Calculated properties

Formula  Symmetry  System  Functional  Result  lab value
LuCo4B  P6/mmm, hexagonal  no spin  r²SCAN  volumetric mass density 10.14 g/cm^3; E_coh per atom 5.01 eV atom⁻¹; total density of states (TDOS) at E_F 1.062 per eV per atom  -
CdI2-type CoO2  -  no spin  r²SCAN  volumetric mass density 5.33 g/cm^3; E_coh per atom 4.43 eV atom⁻¹; total density of states (TDOS) at E_F 0.978 per eV per atom  -
Cs3In4Bi4  I4/mmm, tetragonal  -  r2SCAN+rVV10  volumetric mass density 6.41 g/cm^3; E_coh per atom 2.48 eV atom⁻¹; total density of states (TDOS) at E_F 0.25 per eV per atom  -
U2ReOs2  Cmcm, orthorhombic  -  r²SCAN  volumetric mass density 19.96 g/cm^3; E_coh per atom 7.03 eV atom⁻¹; total density of states (TDOS) at E_F 0.65 per eV per atom  -
defect chalcopyrite Hg2SnSe4  -  -  GGA-PBE  volumetric mass density 6.60 g/cm^3; E_hull (compound itself excluded from the hull) 0 meV/atom; E_coh per atom 2.27 eV atom⁻¹  density = 7.03 g/cm³ (thiogallate (defect chalcopyrite))
Hg2AlCrF5  Cmmm, orthorhombic  -  r2SCAN+U  volumetric mass density 6.01 g/cm^3; E_hull (compound itself excluded from the hull) 62 meV/atom  -
BaSi  Cmcm, orthorhombic  -  GGA-PBE  volumetric mass density 4.35 g/cm^3; E_hull (compound itself excluded from the hull) -39 meV/atom; E_coh per atom 3.67 eV atom⁻¹; total density of states (TDOS) at E_F 0.318 per eV per atom  density = 4.433 g/cm³ (X-ray)
Y4Mn5Al3  C2/m, monoclinic  -  r2SCAN+rVV10  volumetric mass density 4.93 g/cm^3; E_hull (compound itself excluded from the hull) 5 meV/atom; E_coh per atom 4.13 eV atom⁻¹; total density of states (TDOS) at E_F 0.77 per eV per atom  -
ordered Cs0.5Na1.5Se  R-3m, rhombohedral  -  r²SCAN  volumetric mass density 3.12 g/cm^3; E_hull (compound itself excluded from the hull) 75 meV/atom; E_coh per atom 2.71 eV atom⁻¹  -
double perovskite Cs2BiCuCl6  Fm-3m, cubic  -  r2SCAN+rVV10  volumetric mass density 4.42 g/cm^3; E_hull (compound itself excluded from the hull) 2 meV/atom; E_coh per atom 3.24 eV atom⁻¹  -
CuNbO3  C2/m, monoclinic  -  r²SCAN  volumetric mass density 4.93 g/cm^3; E_hull (compound itself excluded from the hull) 30 meV/atom; E_coh per atom 5.91 eV atom⁻¹  -
MnCuZnAl  F-43m, cubic  -  r²SCAN  volumetric mass density 6.46 g/cm^3; E_coh per atom 3.20 eV atom⁻¹; total density of states (TDOS) at E_F 0.301 per eV per atom  -
demicheleite-(I) (BiSI)  -  -  r2SCAN+rVV10  volumetric mass density 6.60 g/cm^3; E_hull (compound itself excluded from the hull) -21 meV/atom; E_coh per atom 2.86 eV atom⁻¹  density = 6.6 g/cm³ (paraelectric phase I)
TlLuTe2  R-3m  -  r2SCAN+rVV10  volumetric mass density 7.94 g/cm^3; E_hull (compound itself excluded from the hull) -51 meV/atom; E_coh per atom 4.12 eV atom⁻¹  density = 7.73 g/cm³ (α-NaFeO2 type, X-ray density)
RbAu2IBr6  P1, triclinic  -  r2SCAN+rVV10  volumetric mass density 5.35 g/cm^3; E_hull (compound itself excluded from the hull) 48 meV/atom; E_coh per atom 2.40 eV atom⁻¹  -
NaSi2P5  Cm, monoclinic  -  r2SCAN+rVV10  volumetric mass density 2.25 g/cm^3; E_hull (compound itself excluded from the hull) 66 meV/atom; E_coh per atom 3.78 eV atom⁻¹; total density of states (TDOS) at E_F 0.17 per eV per atom  -
NiV2O6  P21/c, monoclinic  -  GGA-PBEsol  volumetric mass density 4.94 g/cm^3  -
CaIr2Si2  I4/mmm, tetragonal  -  GGA-PBE  volumetric mass density 9.43 g/cm^3; E_hull (compound itself excluded from the hull) -109 meV/atom; E_coh per atom 6.07 eV atom⁻¹; total density of states (TDOS) at E_F 0.28 per eV per atom  -
CsCrBrCl2  P4/mbm, tetragonal  -  r2SCAN+U+rVV10  volumetric mass density 4.06 g/cm^3; E_hull (compound itself excluded from the hull) 20 meV/atom  -
ArSi3O6  I41/amd, tetragonal  -  r²SCAN  volumetric mass density 2.37 g/cm^3; E_hull (compound itself excluded from the hull) 57 meV/atom; E_coh per atom 5.77 eV atom⁻¹  -
NaInHfBr6  R3, rhombohedral  -  r2SCAN+rVV10  volumetric mass density 4.73 g/cm^3; E_coh per atom 3.60 eV atom⁻¹  -
Cs2KCoF6  Fm-3m  no spin  r2SCAN+U  volumetric mass density 4.54 g/cm^3  -
LiCo2BO4  I-42m, tetragonal  -  r²SCAN  volumetric mass density 4.40 g/cm^3; E_hull (compound itself excluded from the hull) 80 meV/atom; E_coh per atom 5.37 eV atom⁻¹  -
ScCuSi  Pnma, orthorhombic  -  r²SCAN  volumetric mass density 4.87 g/cm^3; E_hull (compound itself excluded from the hull) -42 meV/atom; E_coh per atom 4.89 eV atom⁻¹; total density of states (TDOS) at E_F 0.30 per eV per atom  density = 4.81 g/cm³ (TiNiSi type, X-ray density, X-ray diffraction)
KBa4B3P6  Im-3m  -  r²SCAN  volumetric mass density 3.13 g/cm^3; E_hull (compound itself excluded from the hull) 122 meV/atom; E_coh per atom 4.21 eV atom⁻¹  -
MgV2H7  R-3m  -  GGA-PBE  volumetric mass density 3.62 g/cm^3; E_hull (compound itself excluded from the hull) 101 meV/atom; E_coh per atom 2.89 eV atom⁻¹; total density of states (TDOS) at E_F 0.37 per eV per atom  -
ordered Sr0.5Ca0.5Ni4Sn2  I422, tetragonal  -  r²SCAN  volumetric mass density 7.66 g/cm^3; E_hull (compound itself excluded from the hull) 10 meV/atom; E_coh per atom 4.17 eV atom⁻¹; total density of states (TDOS) at E_F 0.63 per eV per atom  -
(N4H4)(Cl2)2  P-1, triclinic  -  rev-vdW-DF2  volumetric mass density 1.86 g/cm^3  -
RhI3  C2/m, monoclinic  -  r2SCAN+rVV10  volumetric mass density 6.17 g/cm^3; E_hull (compound itself excluded from the hull) -236 meV/atom; E_coh per atom 2.90 eV atom⁻¹  density = 6.4 g/cm³ (monoclinic, 298 K)
EuYO3  P3m1, trigonal  -  r²SCAN  volumetric mass density 6.87 g/cm^3; E_hull (compound itself excluded from the hull) 42 meV/atom; E_coh per atom 6.43 eV atom⁻¹  -
Tc  P63/mmc, hexagonal  no spin  r²SCAN  volumetric mass density 11.44 g/cm^3; E_coh per atom 6.26 eV atom⁻¹; total density of states (TDOS) at E_F 0.788 per eV per atom  Tc (hcp, P63/mmc): cohesive energy = 649 kJ/mol (heat of atomization at 298 K); Tc (hexagonal, P63/mmc): density = 11.5 g/cm³ (293.15 K)
Ba2AgReO6  R-3, rhombohedral  -  r²SCAN  volumetric mass density 7.34 g/cm^3; E_hull (compound itself excluded from the hull) -9 meV/atom; E_coh per atom 5.36 eV atom⁻¹  -